Calculated properties

PBEsol predicts that Pd2GaAl in Fm-3m has a volume of the unit cell of 226.7 Å³ and a number of formula units Z of 4.

SevenNet-0 (machine-learned potential) predicts that Nb4BCO2 in P-3m1 has a volume of the unit cell of 94.67 Å³ and a number of formula units Z of 1.

MS1 gives chalcopyrite MgSnAs2 in I-42d a volume of the unit cell of 448.3 Å³, a number of formula units Z of 4 and a volume per atom of 28.02 Å³.

PBEsol gives BaMg2CuIn in Fmm2 a volume of the unit cell of 519.2 Å³ and a number of atoms in the cell of 20.